First-principles data

Ti5Co4Al in P4/mmm | GGA-PBEsol | unit cell volume (10 atoms) 133.5 Å³
Pt-Sn compound Pt7Sn in Fm-3m, #225 | GGA-PBEsol | cell volume 497.4 Å³ | number of formula units Z 4
LiSbO3 in C2/m, #12 | r²SCAN | volume of the unit cell (Z = 4) 232.0 Å³ | volume per atom 11.60 Å³
W3N in P6322 | MACE-MPA-0 (machine-learned potential) | volume of the conventional unit cell (8 atoms) 108.6 Å³
lead zinc oxide (Pb3ZnO4) in P4/mmm, #123 | rVV10 | conventional cell volume 140.4 Å³ | number of formula units Z 1 | volume per atom 17.55 Å³
Ca2TiMoO6 in Fm-3m | GGA-PBEsol | unit cell volume 468.3 Å³ | number of formula units Z 4
Zr-Fe-Cd compound Zr6FeCd5 in Immm, #71 | r²SCAN | conventional cell volume (24 atoms) 495.2 Å³
SiGe in P-6m2 | PET-OMat-S (machine-learned potential) | unit-cell volume 87.83 Å³ | number of formula units Z 2 | volume per atom 21.96 Å³
BiZnS2Cl in Pnma, #62 | r²SCAN | volume of the conventional unit cell (Z = 4) 434.2 Å³
Y4CSb2 in Fmmm, #69 | r²SCAN | unit cell volume (Z = 4) 720.0 Å³
Zr-Au-Li compound ZrAuLi2 in Pmm2, #25 | GGA-PBEsol | unit cell volume (Z = 1) 71.04 Å³
Y2ClF in R3m, #160 | GGA-PBE | unit cell volume (hexagonal axes) 291.6 Å³ | number of formula units Z 3
scandium cobalt aluminum silicide (Sc3CoAl3Si2) in P-62m, #189 | GGA-PBEsol | unit-cell volume 145.1 Å³ | number of atoms in the cell 9 | volume per atom 16.12 Å³
Co-Ni-Cu compound CoNi2Cu in P4mm, #99 | MACE-MPA-0 (machine-learned potential) | unit cell volume 44.76 Å³ | number of formula units Z 1
CsCuHfSe3 in P21/m | r²SCAN+rVV10 | cell volume V 324.1 Å³ | number of atoms in the cell 12
marcasite FeS2 in Pnnm | PET-MAD-S 1.6 (machine-learned potential) | cell volume V (6 atoms) 80.79 Å³ | volume per atom 13.47 Å³
beryllium cadmium oxide (BeCd2O3) in Imm2, #44 | MACE-MPA-0 (machine-learned potential) | unit-cell volume 153.8 Å³ | number of formula units Z 2
cobalt tantalum selenide (Co2Ta11Se8) in Pnnm, #58 | r²SCAN | cell volume (Z = 2) 811.9 Å³
As2Te3 in Cm | r²SCAN+rVV10 | volume of the unit cell 303.9 Å³ | number of formula units Z 2 | volume per atom 30.39 Å³
Gd2O2Te in I4/mmm, #139 | r²SCAN | cell volume (Z = 2) 198.1 Å³
Al5P3As2 in Cm | HSE | unit-cell volume 428.9 Å³ | number of formula units Z 2 | volume per atom 21.44 Å³
Ca5OSe4 in I4/mmm, #139 | GGA-PBEsol | unit cell volume 466.9 Å³ | number of formula units Z 2 | volume per atom 23.35 Å³
lanthanum osmium silicide (LaOs2Si2) in I4/mmm, #139 | GGA-PBEsol | unit-cell volume 174.8 Å³ | number of atoms in the cell 10
AuSbPCl in P3m1, #156 | PBE+D3(BJ) | unit cell volume (8 atoms) 191.4 Å³ | volume per atom 23.93 Å³